Formula & Space group & Functional & Density of states within about 0.4 eV of the Fermi level [states/eV per atom] & Largest spin moment on one atom [μB] \\
\hline
copper iron selenide (CuFeSe$_{2}$) & P$\bar{4}$2m, no. 111 & DFT-PBEsol & 0.413 & 2.859 \\